DFT results

Li₈Ti₄O₁₁ in P1 | r2SCAN+U | conventional cell volume (Z = 1) 213.2 Å³ | volume per atom 9.270 Å³
ZnCd2Se2Te in P3m1 | Stillinger-Weber (force field) | conventional cell volume 167.6 Å³ | number of formula units Z 1
SrCaF₄ in P4/mmm | LDA | conventional cell volume 82.90 Å³ | number of formula units Z 1
6H-perovskite Ba₃EuRu₂O₉ | r2SCAN | conventional cell volume 450.3 Å³ | number of formula units Z 2
NaBaZrBiO6 in F-43m | PBEsol | conventional cell volume (40 atoms) 574.0 Å³ | volume per atom 14.35 Å³
MgAl₂SnAs₄ in I4̄2m | PBEsol (remark: doubtful: two programs disagree under PBEsol) | conventional cell volume (Z = 2) 401.0 Å³ | volume per atom 25.06 Å³
orthorhombic distrontium germanide in Pnma | r2SCAN+rVV10 | conventional cell volume (12 atoms) 397.4 Å³
Ta₄Ga₂N in Pbam | r2SCAN | conventional cell volume 216.0 Å³ | number of formula units Z 2
Ca₃Ag₄Al₇ in Immm | r2SCAN | conventional cell volume (Z = 2) 564.8 Å³
NiAuSn₈ in C222 | LDA | conventional cell volume (20 atoms) 457.3 Å³ | volume per atom 22.87 Å³
YMg₄Pd₂ in P4₂/mnm | r2SCAN | conventional cell volume (14 atoms) 289.7 Å³
MgLaPd2Si in I-4m2 | TM | conventional cell volume 194.4 Å³ | number of atoms in the cell 10
Hf₃CAs in Cmcm | r2SCAN | conventional cell volume 329.4 Å³ | number of formula units Z 4 | volume per atom 16.47 Å³
Sn₇Si₃ in R3m | r2SCAN | conventional cell volume (hexagonal axes) 910.3 Å³ | number of formula units Z 3 | volume per atom 30.34 Å³
WMoCo₈Al₂ in P3m1 | EAM (force field) | conventional cell volume 157.6 Å³ | number of formula units Z 1 | volume per atom 13.13 Å³
Li₂NbAsO₆ in R3 | LDA | conventional cell volume (hexagonal axes, 30 atoms) 297.3 Å³ | volume per atom 9.911 Å³
RuIrNi₃Al₅ in Cm | r2SCAN | conventional cell volume 269.4 Å³ | number of atoms in the cell 20
cinnabar-type mercuric oxide | r2SCAN+rVV10 | conventional cell volume 96.52 Å³ | number of atoms in the cell 6
MoSeTe in P-3m1 | rev-vdW-DF2 | conventional cell volume 137.2 Å³ | number of atoms in the cell 6
BaSr₂SnS₄ in P4/mmm | r2SCAN | conventional cell volume 227.4 Å³ | number of atoms in the cell 8
LiSr₃Tl in Cmcm | r2SCAN | conventional cell volume 773.2 Å³ | number of atoms in the cell 20
Cs2ScI5 in P4/mmm | LAK | conventional cell volume 407.1 Å³ | number of atoms in the cell 8 | volume per atom 50.88 Å³
Fe in I4/mmm | CHGNet 0.3.0 (machine-learned potential) | conventional cell volume (2 atoms) 21.32 Å³
Cu₂Te₂S in C2/m | PBEsol | conventional cell volume (Z = 4) 437.5 Å³ | volume per atom 21.87 Å³